Calculated properties

[r2SCAN+rVV10] tetragonal Pb2InTaO6 (lead indium tantalate) (P4/mmm, No. 123): unit-cell volume = 137.0 Å³, number of atoms in the cell = 10
[r2SCAN] tetragonal Al4Cu2Ni (I4/mmm, No. 139): unit cell volume (14 atoms) = 193.2 Å³
[mBEEF] FeO (Fm-3m): unit cell volume = 78.17 Å³, number of formula units Z = 4, volume per atom = 9.771 Å³
[PBE] Al3GaN4 (P63mc): volume of the unit cell (16 atoms) = 174.6 Å³, volume per atom = 10.91 Å³
[PET-MAD-S 1.6 (machine-learned potential)] rhombohedral Ge7Pb3Si4 (R3m, No. 160): unit cell volume (hexagonal axes) = 1078 Å³, number of formula units Z = 3
[r2SCAN] rhombohedral B4C4Ta5Zr (R-3m, No. 166): cell volume (hexagonal axes, Z = 3) = 440.2 Å³, volume per atom = 10.48 Å³
[HSE06] rhombohedral AuNiPt3Sc (R3m, No. 160): unit cell volume (hexagonal axes) = 286.3 Å³, number of formula units Z = 3
[r2SCAN+U] cubic BaNiO6SrW (F-43m, No. 216): conventional cell volume = 511.6 Å³, number of formula units Z = 4, volume per atom = 12.79 Å³
[r2SCAN+D3(BJ)] trigonal BeS (beryllium sulfide) (P-3m1, No. 164): unit cell volume = 62.34 Å³, number of formula units Z = 2
[MACE-MPA-0 (machine-learned potential)] tetragonal BaCaO6Sn2 (P4/mmm, No. 123): volume of the conventional unit cell = 140.4 Å³, number of formula units Z = 1
[r2SCAN] tetragonal CGeSi4Sn2 (P-4m2, No. 115): unit-cell volume (8 atoms) = 165.9 Å³
[r2SCAN] orthorhombic Ni2Ti3 (Pmmm, No. 47): volume of the unit cell = 281.8 Å³, number of formula units Z = 4, volume per atom = 14.09 Å³
[r2SCAN] cubic tin monophosphide: unit-cell volume (8 atoms) = 170.9 Å³
[r2SCAN+U] tetragonal La2MoO6 (I-42m, No. 121): unit cell volume = 298.3 Å³, number of atoms in the cell = 18
[LDA] VTaC2 (R-3m): volume of the conventional unit cell (hexagonal axes, 12 atoms) = 116.5 Å³, volume per atom = 9.706 Å³
[PBEsol] trigonal Cd2MgO3 (P3m1, No. 156): volume of the unit cell (12 atoms) = 178.0 Å³